First-principles data

Q: What does r2SCAN+D3(BJ) give for trigonal Ti₂ZrSe₆ in P3̄m1 (-3.6% uniaxial strain along [1-100])?
A: The length of lattice vector a is 3.539 Å, the c lattice constant is 18.33 Å, the theoretical density is 5.402 g/cc, the mean nearest-neighbor separation is 2.568 Å, the shortest Ti–X distance (X in the first shell) is 2.533 Å and the longest Ti–X distance (X = first-shell neighbor) is 2.567 Å.

Task: estimate the r2SCAN with HSE06 band edges result for nickel replacing beryllium in tetragonal BeAg₂SiSe₄ in I4̄.
Answer: (0/+) level relative to the valence band maximum 0.40 eV, donor ionization energy (0/+) 2.04 eV, acceptor ionization energy (-/0) 1.68 eV and (-/0) level's depth below the conduction band minimum 0.76 eV

Q: What does r2SCAN+D3(BJ) give for a two-dimensional crystal of In₂Ca₂S₅ (two layers, parallel, S over a deeper S)?
A: The bilayer binding energy is 0.264 J m⁻².

Task: estimate the DFT (r2SCAN) result for Be(OH)2 in P212121.
Answer: calculated minimum direct energy gap 6.21 eV

Task: estimate the r2SCAN with spin–orbit coupling result for orthorhombic Cr₄HfSc in F222.
Answer: Cr orbital magnetic moment (spin quantization axis along c) -0.034 μ_B and μ_orb of Cr (spins ∥ b) -0.033 μ_B

Task: estimate the r2SCAN+U+rVV10 result for trigonal VInPbCl₆ in P312.
Answer: net magnetic moment μ 0.22 μB/atom

Task: estimate the rev-vdW-DF2 result for monoclinic AlIn₂TeSe₂ in Cm (-2% biaxial strain in the (001) plane).
Answer: CBM effective mass 0.12 m0

Q: What does r2SCAN+U give for tetragonal NpRb₂Br₆ in P4/mnc?
A: The ΔH_f is -1.87 eV atom⁻¹.

Q: What does r2SCAN with spin–orbit coupling give for conduction-band electrons in rhombohedral YI₃ in R3̄?
A: The S at carrier concentration 1e+18 cm⁻³ and T = 300 K is -706 μV/K, the S at carrier concentration 1e+19 cm⁻³ and T = 300 K is -508 μV/K, the S at carrier concentration 1e+20 cm⁻³ and T = 300 K is -310 μV/K and the S at carrier concentration 1e+21 cm⁻³ and T = 300 K is -118 μV/K.

Task: estimate the r2SCAN+rVV10 result for trigonal ZrHf₂Se₄Te₂ in P3m1.
Answer: lowest optical-branch frequency at the BZ center (negative for an imaginary mode) 17.53 cm-1

Task: estimate the hybrid DFT (HSE06) result for Ba2AgLiTe2F2 in P-4m2.
Answer: onset of the high-absorption region (α ≥ 10/μm) 3.662 eV, reflectance R at λ = 589 nm 16.39 %, index of refraction at 589 nm 2.361, optical extinction coefficient at a wavelength of 589 nm 0.000, index of refraction at 193 nm 1.528 and optical extinction coefficient at a wavelength of 193 nm 1.749

Task: estimate the r2SCAN with spin–orbit coupling result for MnCo2Sn3 in Cmmm.
Answer: Co orbital magnetic moment (spin quantization axis along c) 0.055 μ_B